DFT results

Task: estimate the PET-OMat-S (machine-learned potential) result for rhombohedral ZnAlAsSe (R3m, #160).
Answer: unit cell volume (hexagonal axes) 282.9 Å³, number of formula units Z 3 and volume per atom 23.57 Å³

Task: estimate the r²SCAN result for monoclinic YGaTeO6 (P21, #4).
Answer: volume of the conventional unit cell (Z = 2) 216.4 Å³

Q: What does vdW-DF3-opt2 give for cubic OsO2 (osmium(IV) oxide) (Pa-3, #205)?
A: The conventional cell volume (Z = 4) is 117.4 Å³.

Q: What does r²SCAN give for rhombohedral Ca2PI (R-3m, #166)?
A: The conventional cell volume (hexagonal axes) is 356.3 Å³, the number of atoms in the cell is 12 and the volume per atom is 29.69 Å³.

Q: What does r²SCAN give for Sc4NiPt2 (R-3m)?
A: The unit cell volume (hexagonal axes, 21 atoms) is 398.4 Å³.

Q: What does r²SCAN give for alpha-cristobalite beryllium difluoride (P41212, #92)?
A: The cell volume V is 139.8 Å³, the number of formula units Z is 4 and the volume per atom is 11.65 Å³.

Q: What does r2SCAN+rVV10 give for NbOF3 (Immm)?
A: The cell volume V (10 atoms) is 126.2 Å³.

Task: estimate the r2SCAN+U result for monoclinic MgCoPdO3 (C2/c, #15).
Answer: unit-cell volume 962.9 Å³, number of formula units Z 16 and volume per atom 10.03 Å³

Task: estimate the r2SCAN+rVV10 result for orthorhombic CdTlSb (Pnma, #62).
Answer: volume of the conventional unit cell 344.2 Å³ and number of formula units Z 4

Q: What does r2SCANh give for trigonal ZrSeS (P3m1, #156)?
A: The unit cell volume is 76.17 Å³ and the number of formula units Z is 1.

Q: What does MACE-MPA-0 (machine-learned potential) give for tetragonal SrCu2Ge2 (I4/mmm, #139)?
A: The cell volume V is 191.1 Å³ and the number of atoms in the cell is 10.

Q: What does PET-MAD-S 1.6 (machine-learned potential) give for triclinic HfZrTaNb5S12 (P1, #1)?
A: The conventional cell volume (20 atoms) is 424.1 Å³.

Q: What does PET-OMat-S+D3(BJ) (machine-learned potential) give for rhombohedral GaInO3 (R3c, #161)?
A: The cell volume (hexagonal axes) is 338.8 Å³, the number of atoms in the cell is 30 and the volume per atom is 11.29 Å³.

Q: What does PET-MAD-S 1.6 (machine-learned potential) give for rhombohedral CdZn3S3Se (R3m, #160)?
A: The volume of the conventional unit cell (hexagonal axes) is 522.2 Å³ and the number of formula units Z is 3.

Q: What does optB86b-vdW give for tetragonal Pt2SeI2 (I-4m2, #119)?
A: The cell volume is 281.4 Å³ and the number of formula units Z is 2.

Q: What does LDA+U give for half-Heusler ErPdSb?
A: The unit cell volume is 263.5 Å³ and the number of formula units Z is 4.

Q: What does r²SCAN give for Hf2SnN MAX phase (P63/mmc)?
A: The cell volume is 133.0 Å³ and the number of atoms in the cell is 8.

Task: estimate the r²SCAN result for orthorhombic ordered BaS0.8Te0.2 (Immm, #71).
Answer: cell volume 705.3 Å³, number of atoms in the cell 20 and volume per atom 35.27 Å³

Q: What does GGA-PBE give for tetragonal ScGa (I41/amd, #141)?
A: The unit cell volume (Z = 8) is 322.7 Å³.

Q: What does HSE06+D3 give for monoclinic Rb2YInCl6 (P21/c, #14)?
A: The unit cell volume is 638.2 Å³ and the number of formula units Z is 2.

Q: What does revPBE+D3 give for β-BiI (C2/m)?
A: The volume of the conventional unit cell is 663.8 Å³ and the number of atoms in the cell is 16.

Q: What does r2SCAN+rVV10 give for hexagonal KAc3Te4 (P63/mmc, #194)?
A: The unit cell volume (Z = 2) is 623.2 Å³.

Q: What does HSE give for triclinic MnGa2S2Se2 (P1, #1)?
A: The unit-cell volume (7 atoms) is 167.7 Å³.

Task: estimate the GGA-PBEsol result for monoclinic Ru2PtAl3 (P2/m, #10).
Answer: unit cell volume 80.36 Å³ and number of atoms in the cell 6